r2SCAN meta-GGA run on orthorhombic HfZrPt in Pnma finished: formation energy = -0.84 eV per atom
r2SCAN meta-GGA run on tetragonal Y2RuRh in P4/mmm finished: Y 4d partial density of states at the Fermi level per eV per Y atom = 0.31, Ru 4d partial density of states at the Fermi level per eV per Ru atom = 0.44, Rh 4d partial density of states at the Fermi level per eV per Rh atom = 0.27
r2SCAN meta-GGA run on monoclinic Sr4IrSn in C2/c finished: hull distance = 89 meV atom⁻¹, cohesion energy = 3.35 eV per atom, density = 5.15 g/cm³, ΔHf (incl. SOC) = -0.406 eV per atom
G0W0 from r2SCAN (with r2SCAN's spin-orbit coupling added) run on rhombohedral K3Au3Sb2 in R-3m finished: calculated lowest direct energy gap at the G0W0 level including spin–orbit interaction = 1.57 eV, calculated G0W0+SOC direct–fundamental gap difference = 0.00 eV
r2SCAN meta-GGA run on tetragonal Si16BC14N in I-42m finished: density = 3.20 g/cm³, decomposition energy (negative if stable) = 53 meV atom⁻¹, cohesion energy = 6.30 eV per atom
r2SCAN with spin–orbit coupling run on half-Heusler LiZnAs in F-43m, holes finished: S at carrier concentration 1e+18 cm⁻³ and T = 600 K = 556 μV/K, S at carrier concentration 1e+19 cm⁻³ and T = 600 K = 360 μV/K, S at carrier concentration 1e+20 cm⁻³ and T = 600 K = 186 μV/K, S at carrier concentration 1e+21 cm⁻³ and T = 600 K = 73 μV/K
r2SCAN meta-GGA run on RuCo2Ni in R3m, (11-20) surface, 3.8 Å film finished: calculated bandgap = 0.00 eV
r2SCAN+rVV10 run on orthorhombic Zn3Sn5 in Pmmm (remark: doubtful) finished: density of states within about 0.2 eV of the Fermi energy = 0.386 states/eV per atom